Calculated properties

As measured, ZnTe (zincblende, F-43m) has a surface electron affinity of 3.53 eV (300 K). We ran r2SCAN+rVV10 on a cubic zinc telluride(100) slab (F-43m) (terminated by half a plane of Zn, with Te beneath, from the bulk band edges) and found that its surface electron affinity χ is 3.3 eV.
We ran DFT-r2SCAN on a Ga₃Na₄Ge₃O₁₂Br sodalite(110) slab (terminated by half a plane of Na₂O₂Br, with GaGe beneath, from the bulk band edges) and found that its surface electron affinity χ is 3.4 eV.
When a cubic copper(I) tetracyanoborate(211) slab (P-43m) (N-terminated, with C (out of 3 C) and N beneath, from the bulk band edges) is calculated with DFT-r2SCAN, the surface electron affinity χ is 4.1 eV.
We ran HISS on a monoclinic Ge₂Si(001) slab (C2) (H-capped slab of thickness 12.1 Å) and found that its surface electron affinity χ is 3.3 eV.